{"compound": "LiMnCrO4", "space_group": "P4_122", "system": "double counting: following, bands: r2scan, kelvin: 600, wavelength: 633", "method": "r²SCAN+DMFT at 600 K with no U on the anions", "computed paramagnetic bandgap E_g in the dynamical mean-field theory optics calculation [eV]": 1.9, "reflectance at a wavelength of 633 nm from dynamical mean-field theory [%]": 19, "α_DMFT(λ = 633 nm) [per μm]": 0.8, "E(α = 5 μm⁻¹) in DMFT (insulator) [eV]": 2.3, "solar absorptance α_s of a 200 nm thick film (DMFT) [%]": 25}